Computed values

## BaAs₂O₆ (space group P3̄1m, #162), temp. 600 K
DFT-r2SCAN results
κ_L along a in a single 100 nm grain: 5.8 W/m-K
lattice thermal conductivity along the b axis within a single 100 nm grain: 5.8 W/m-K
phonon thermal conductivity in the c direction inside one 100 nm grain: 2.0 W/m-K

## 1T-TaSe₂ (space group P3̄m1, #164), under uniaxial strain of -1.6% in the [112̄0] direction
r²SCAN+D3(BJ) results
unit cell dimension a: 3.477 angstrom
lattice parameter c: 6.299 angstrom
calculated density: 8.619 g/cm^3
avg. NN distance r_NN: 2.584 angstrom
shortest bond length from Ta to its first coordination sphere: 2.584 angstrom
longest Ta–neighbour distance in the first coordination sphere: 2.591 angstrom
experiment: unstrained TaSe2 (1T, P-3m1): a = 3.477, c = 6.272 Å, density = 8.569 g/cm³